First-principles data

compound; symmetry; method; result
C40 TaGe2; -; vdW-DF3-opt2; "unit cell volume 145.1 Å³; number of atoms in the cell 9"
Li3Ti3Ta2Co5Ge5; R3m; DFT (r2SCAN); unit cell volume (hexagonal axes, 54 atoms) 707.9 Å³
h-ScN; -; revTPSS; unit cell volume (4 atoms) 54.34 Å³
KHgBiBr3Cl3; P1; DFT (r2SCAN); unit cell volume (9 atoms) 312.6 Å³
RbNaCdTe2; I-4m2; TPSS; "unit cell volume 360.7 Å³; number of formula units Z 2; volume per atom 36.07 Å³"
LuScGe2O7; C2; DFT (r2SCAN); "unit cell volume 286.2 Å³; number of atoms in the cell 22"
TiZrCrRu; P4mm; DFT (r2SCAN); "unit cell volume 64.15 Å³; number of atoms in the cell 4"
Ba2ZrGeO6; P4/mmm; DFT (PBEsol); "unit cell volume (Z = 1) 131.7 Å³; volume per atom 13.17 Å³"
AgMg2InS4; Cm; DFT (r2SCAN); "unit cell volume 376.5 Å³; number of atoms in the cell 16"
CaO4Cl2; Ccce; rVV10; "unit cell volume 407.8 Å³; number of formula units Z 4"
tetragonal MoB; -; DFT (PBEsol); "unit cell volume 162.5 Å³; number of formula units Z 8"
ErCoIn4; Pmma; DFT (PBE); "unit cell volume 263.3 Å³; number of atoms in the cell 12"
FeCo; R-3m; SevenNet-l3i5 (machine-learned potential); "unit cell volume (hexagonal axes) 66.24 Å³; number of atoms in the cell 6; volume per atom 11.04 Å³"
InSn; P63/mmc; DFT (r2SCAN); unit cell volume (Z = 2) 115.9 Å³
YBO3; R-3c; r2SCANh; "unit cell volume (hexagonal axes) 354.9 Å³; number of formula units Z 6"
RbBi2; Fd-3m; r2SCAN+rVV10; "unit cell volume (Z = 8) 872.2 Å³; volume per atom 36.34 Å³"